At the r2SCAN+U level, Mg2Mn(PO4)2 [P21/c] (at 600 K) shows a phonon thermal conductivity of 2.8 W/(m K), a κL (isotopically pure) of 2.8 W/(m K), a lattice thermal conductivity at a crystallite size of 100 nm of 2.4 W/(m K), a lattice thermal diffusivity of 0.97 mm²/s, a constant-volume heat capacity of 2.84 MJ/(m³ K) and a specific-heat-weighted anharmonic phonon linewidth in percent of frequency of 4.0. At the DFT-r2SCAN level, monoclinic Li2ZnGeSe4 [Pc] (T/K = 300) shows an a-axis phonon thermal conductivity κph of 4.7 W/(m K), a b-direction phonon thermal conductivity kph of 4.3 W/(m K) and a κ_lat (c axis) of 4.4 W/(m K). According to DFT-r2SCAN, dmitryivanovite (monocalcium aluminate) (T/K = 300) has a phonon thermal conductivity of 2.6 W/(m K), a κL (isotopically pure) of 2.6 W/(m K), a lattice thermal conductivity at a crystallite size of 100 nm of 2.3 W/(m K), a lattice thermal diffusivity of 1.1 mm²/s, a constant-volume heat capacity of 2.28 MJ/(m³ K) and a specific-heat-weighted anharmonic phonon linewidth in percent of frequency of 2.1. According to DFT-r2SCAN, rhombohedral MoO3 (molybdenum trioxide) [R3c] (T/K = 600) has a phonon thermal conductivity of 2.9 W/(m K), a κL (isotopically pure) of 2.9 W/(m K), a lattice thermal conductivity at a crystallite size of 100 nm of 2.7 W/(m K), a lattice thermal diffusivity of 1.1 mm²/s, a constant-volume heat capacity of 2.77 MJ/(m³ K) and a specific-heat-weighted anharmonic phonon linewidth in percent of frequency of 4.8. At the DFT-r2SCAN level, CaMg6ZnO8 [P4/mmm] (at 600 K) shows a phonon thermal conductivity of 4.7 W/(m K), a κL (isotopically pure) of 4.8 W/(m K), a lattice thermal conductivity at a crystallite size of 100 nm of 3.5 W/(m K), a lattice thermal diffusivity of 1.2 mm²/s, a constant-volume heat capacity of 3.87 MJ/(m³ K) and a specific-heat-weighted anharmonic phonon linewidth in percent of frequency of 7.0. According to r2SCAN+rVV10, monoclinic NiSiSe3 [C2/m] (T/K = 300) has an a-axis phonon thermal conductivity κph of 1.0 W/(m K), a b-direction phonon thermal conductivity kph of 26 W/(m K) and a κ_lat (c axis) of 1.2 W/(m K). At the DFT-r2SCAN level, KEuMo2O8 [P-1] (at 600 K) shows a phonon thermal conductivity of 1.1 W/(m K), a κL (isotopically pure) of 1.1 W/(m K), a lattice thermal conductivity at a crystallite size of 100 nm of 1.0 W/(m K), a lattice thermal diffusivity of 0.41 mm²/s, a constant-volume heat capacity of 2.62 MJ/(m³ K) and a specific-heat-weighted anharmonic phonon linewidth in percent of frequency of 6.5. According to r2SCAN+rVV10, CoS [C2/m] (at 300 K) has a phonon thermal conductivity of 7.7 W/(m K), a κL (isotopically pure) of 7.7 W/(m K), a lattice thermal conductivity at a crystallite size of 100 nm of 5.4 W/(m K), a lattice thermal diffusivity of 3.5 mm²/s, a constant-volume heat capacity of 2.22 MJ/(m³ K) and a specific-heat-weighted anharmonic phonon linewidth in percent of frequency of 1.8. At the r2SCAN+U level, trigonal BiCoRuO6 [P312] (T/K = 600) (remark: metallic, and in good metals electrons carry most of the heat; the lattice part leaves out scattering by electrons, so may be too high) shows a phonon thermal conductivity of 2.6 W/(m K), a κL (isotopically pure) of 2.6 W/(m K), a lattice thermal conductivity at a crystallite size of 100 nm of 2.3 W/(m K), a lattice thermal diffusivity of 0.77 mm²/s, a constant-volume heat capacity of 3.31 MJ/(m³ K) and a specific-heat-weighted anharmonic phonon linewidth in percent of frequency of 3.7. At the DFT-r2SCAN level, monoclinic BaSi(PO4)2 [C2/m] (T/K = 300) shows a phonon thermal conductivity of 5.2 W/(m K), a κL (isotopically pure) of 5.2 W/(m K), a lattice thermal conductivity at a crystallite size of 100 nm of 4.3 W/(m K), a lattice thermal diffusivity of 2.5 mm²/s, a constant-volume heat capacity of 2.06 MJ/(m³ K) and a specific-heat-weighted anharmonic phonon linewidth in percent of frequency of 1.7. At the DFT-r2SCAN level, Li8PuO6 [R-3] (at 300 K) shows a phonon thermal conductivity of 3.5 W/(m K), a κL (isotopically pure) of 3.5 W/(m K), a lattice thermal conductivity at a crystallite size of 100 nm of 2.7 W/(m K), a lattice thermal diffusivity of 1.1 mm²/s, a constant-volume heat capacity of 3.24 MJ/(m³ K) and a specific-heat-weighted anharmonic phonon linewidth in percent of frequency of 6.4. At the r2SCAN+rVV10 level, tetragonal BaSr3Bi2O [I4mm] (T/K = 300) shows an a-axis phonon thermal conductivity κph of 3.2 W/(m K), a b-direction phonon thermal conductivity kph of 3.2 W/(m K) and a κ_lat (c axis) of 1.2 W/(m K).